DFT results

1. orthorhombic Nd2O5Ti, at a temperature of 300 K: DFT (r2SCAN) upper cut-off frequency enclosing 50% of the integrated spectral thermal conductivity κ(ω) 49 cm^-1, upper cut-off frequency enclosing 90% of the integrated spectral thermal conductivity κ(ω) 162 cm^-1
2. CrCuO3SSr2 in P4/nmm, no. 129, at a temperature of 300 K: DFT (r2SCAN) upper cut-off frequency enclosing 50% of the integrated spectral thermal conductivity κ(ω) 62 cm^-1, upper cut-off frequency enclosing 90% of the integrated spectral thermal conductivity κ(ω) 360 cm^-1
3. IrO12Y6 in R-3, no. 148, at a temperature of 300 K: DFT (r2SCAN) upper cut-off frequency enclosing 50% of the integrated spectral thermal conductivity κ(ω) 66 cm^-1, upper cut-off frequency enclosing 90% of the integrated spectral thermal conductivity κ(ω) 143 cm^-1
4. MgCdZn2O4 in I-42m, at 300 K: DFT (r2SCAN) upper cut-off frequency enclosing 50% of the integrated spectral thermal conductivity κ(ω) 54 cm^-1, upper cut-off frequency enclosing 90% of the integrated spectral thermal conductivity κ(ω) 133 cm^-1
5. NiGa2S4 in C2, at 300 K: DFT (r2SCAN) upper cut-off frequency enclosing 50% of the integrated spectral thermal conductivity κ(ω) 55 cm^-1, upper cut-off frequency enclosing 90% of the integrated spectral thermal conductivity κ(ω) 119 cm^-1
6. In8O8Pt in Fm-3m, no. 225, at a temperature of 600 K: DFT (r2SCAN) upper cut-off frequency enclosing 50% of the integrated spectral thermal conductivity κ(ω) 44 cm^-1, upper cut-off frequency enclosing 90% of the integrated spectral thermal conductivity κ(ω) 108 cm^-1
7. Ti2CN in P4/mmm, at 300 K: DFT (r2SCAN) upper cut-off frequency enclosing 50% of the integrated spectral thermal conductivity κ(ω) 161 cm^-1, upper cut-off frequency enclosing 90% of the integrated spectral thermal conductivity κ(ω) 303 cm^-1
8. BaGd2Se4 in Pnma, no. 62, at a temperature of 600 K: r2SCAN+rVV10 upper cut-off frequency enclosing 50% of the integrated spectral thermal conductivity κ(ω) 39 cm^-1, upper cut-off frequency enclosing 90% of the integrated spectral thermal conductivity κ(ω) 94 cm^-1